Computed values

[DFT (PBEsol)] tetragonal CoLaBN (No. 129): formation energy = -1.04 eV/atom